First-principles data

Task: estimate the r2SCAN+rVV10 result for TeS7Cl2 (Pnma).
Answer: mean Bader charge (Te) 1.30 e, mean Bader charge (S) -0.03 e and mean Bader charge (Cl) -0.54 e

Q: What does r2SCAN+rVV10 give for AuCl4Tl2 (P4/mmm, no. 123)?
A: The mean Bader charge (Tl) is 0.76 e, the mean Bader charge (Au) is 0.63 e and the mean Bader charge (Cl) is -0.54 e.

Task: estimate the DFT-r2SCAN result for Cu10InSr (Pmmm, no. 47).
Answer: mean Bader charge (Sr) 1.34 e, mean Bader charge (Cu) -0.19 e and mean Bader charge (In) 0.52 e

Task: estimate the r2SCAN+rVV10 result for AgBrI2Rb4 (P2/m, no. 10).
Answer: mean Bader charge (Rb) 0.81 e, mean Bader charge (Ag) -0.73 e, mean Bader charge (I) -0.82 e and mean Bader charge (Br) -0.85 e

Task: estimate the r2SCAN+rVV10 result for As2Ba3Na3Sb (P-62m, no. 189).
Answer: mean Bader charge (Na) 0.77 e, mean Bader charge (Ba) 1.24 e, mean Bader charge (Sb) -2.07 e and mean Bader charge (As) -1.99 e

Task: estimate the DFT-r2SCAN result for CuNdOTe (P4/nmm, no. 129).
Answer: mean Bader charge (Nd) 2.08 e, mean Bader charge (Cu) 0.24 e, mean Bader charge (O) -1.40 e and mean Bader charge (Te) -0.92 e

Task: estimate the DFT-r2SCAN result for CMn6NZn2 (P4/mmm, no. 123).
Answer: mean Bader charge (Mn) 0.72 e, mean Bader charge (Zn) -0.46 e, mean Bader charge (C) -1.68 e and mean Bader charge (N) -1.70 e

Task: estimate the DFT-r2SCAN result for Dy4Ni10Ga21 (C2/m).
Answer: mean Bader charge (Dy) 1.50 e, mean Bader charge (Ni) -0.64 e and mean Bader charge (Ga) 0.02 e

Q: What does DFT-r2SCAN give for ZrTiAuIn (P4mm)?
A: The mean Bader charge (Zr) is 1.10 e, the mean Bader charge (Ti) is 1.20 e, the mean Bader charge (Au) is -1.42 e and the mean Bader charge (In) is -0.88 e.

Task: estimate the DFT-r2SCAN result for Ca3NiPd (P2_1/m, no. 11).
Answer: mean Bader charge (Ca) 1.24 e, mean Bader charge (Ni) -1.32 e and mean Bader charge (Pd) -2.41 e

Q: What does DFT-r2SCAN give for Ba3In2 (C2/c, no. 15)?
A: The mean Bader charge (Ba) is 1.03 e and the mean Bader charge (In) is -1.55 e.

Task: estimate the DFT-r2SCAN result for Al6Fe6Mg (Immm, no. 71).
Answer: mean Bader charge (Mg) 1.62 e, mean Bader charge (Fe) -1.30 e and mean Bader charge (Al) 1.03 e

Q: What does DFT-r2SCAN give for Be13Tb (Fm-3c, no. 226)?
A: The mean Bader charge (Tb) is 1.47 e and the mean Bader charge (Be) is -0.11 e.

Q: What does DFT-r2SCAN give for Al2MnS3Se (P1, no. 1)?
A: The mean Bader charge (Mn) is 1.22 e, the mean Bader charge (Al) is 2.32 e, the mean Bader charge (Se) is -1.39 e and the mean Bader charge (S) is -1.49 e.

Q: What does DFT-r2SCAN give for Hf2ZnZr (P4mm, no. 99)?
A: The mean Bader charge (Hf) is 0.29 e, the mean Bader charge (Zr) is 0.55 e and the mean Bader charge (Zn) is -1.13 e.

Q: What does DFT-r2SCAN give for FeTa3Zr2 (P6_3/mmc, no. 194)?
A: The mean Bader charge (Zr) is 1.20 e, the mean Bader charge (Ta) is -0.38 e and the mean Bader charge (Fe) is -1.26 e.

Task: estimate the DFT-r2SCAN result for PRuSc (Pnma, no. 62).
Answer: mean Bader charge (Sc) 1.57 e, mean Bader charge (Ru) -0.60 e and mean Bader charge (P) -0.97 e

Q: What does DFT-r2SCAN give for NiSi2Tb (Cmcm, no. 63)?
A: The mean Bader charge (Tb) is 1.57 e, the mean Bader charge (Ni) is -0.98 e and the mean Bader charge (Si) is -0.30 e.

Q: What does DFT-r2SCAN give for Al3Ca2Pt2Sn (Cm, no. 8)?
A: The mean Bader charge (Ca) is 1.38 e, the mean Bader charge (Pt) is -3.22 e, the mean Bader charge (Al) is 1.29 e and the mean Bader charge (Sn) is -0.21 e.

Task: estimate the DFT-r2SCAN result for AgPd6V (P4/mmm, no. 123).
Answer: mean Bader charge (V) 1.32 e, mean Bader charge (Pd) -0.24 e and mean Bader charge (Ag) 0.12 e

Q: What does r2SCAN+rVV10 give for AsRbS3Tl (C2/m, no. 12)?
A: The mean Bader charge (Rb) is 0.82 e, the mean Bader charge (Tl) is 0.58 e, the mean Bader charge (As) is 0.95 e and the mean Bader charge (S) is -0.78 e.

Q: What does DFT-r2SCAN give for Ni6Si5 (P2_1/m, no. 11)?
A: The mean Bader charge (Ni) is -0.47 e and the mean Bader charge (Si) is 0.57 e.

Q: What does DFT-r2SCAN give for CuNb2Te4 (C2/m, no. 12)?
A: The mean Bader charge (Cu) is 0.33 e, the mean Bader charge (Nb) is 1.06 e and the mean Bader charge (Te) is -0.61 e.

Task: estimate the r2SCAN+rVV10 result for CeF8Pb2 (C2/m, no. 12).
Answer: mean Bader charge (Pb) 1.65 e, mean Bader charge (Ce) 2.67 e and mean Bader charge (F) -0.75 e

Task: estimate the DFT-r2SCAN result for Na2MgZn2Se4 (C2/m).
Answer: mean Bader charge (Na) 0.87 e, mean Bader charge (Mg) 1.68 e, mean Bader charge (Zn) 0.77 e and mean Bader charge (Se) -1.24 e

Q: What does DFT-r2SCAN give for Pt9RhV2 (P4/mmm, no. 123)?
A: The mean Bader charge (V) is 1.42 e, the mean Bader charge (Rh) is 0.20 e and the mean Bader charge (Pt) is -0.34 e.

Task: estimate the DFT-r2SCAN result for Ni2ScSi2 (I4/mmm, no. 139).
Answer: mean Bader charge (Sc) 1.63 e, mean Bader charge (Ni) -0.63 e and mean Bader charge (Si) -0.18 e

Task: estimate the DFT-r2SCAN result for ordered ZrAs0.2P0.8 (Immm, no. 71).
Answer: mean Bader charge (Zr) 1.74 e, mean Bader charge (As) -1.60 e and mean Bader charge (P) -1.77 e

Task: estimate the DFT-r2SCAN result for Al2CuNTi3 (Fd-3m, no. 227).
Answer: mean Bader charge (Ti) 1.26 e, mean Bader charge (Cu) -2.78 e, mean Bader charge (Al) 0.46 e and mean Bader charge (N) -1.92 e

Task: estimate the DFT-r2SCAN result for AlCa2Cu3Ga4 (P-4m2, no. 115).
Answer: mean Bader charge (Ca) 1.39 e, mean Bader charge (Cu) -0.58 e, mean Bader charge (Ga) -0.57 e and mean Bader charge (Al) 1.23 e

Q: What does DFT-r2SCAN give for Nb3Pt2Ti4 (P-3m1, no. 164)?
A: The mean Bader charge (Ti) is 1.22 e, the mean Bader charge (Nb) is -0.04 e and the mean Bader charge (Pt) is -2.37 e.

Q: What does r2SCAN+U give for Mn4(P4O13)(PO4)(P2O7) (P-1)?
A: The mean Bader charge (Mn) is 2.02 e, the mean Bader charge (P) is 3.89 e and the mean Bader charge (O) is -1.47 e.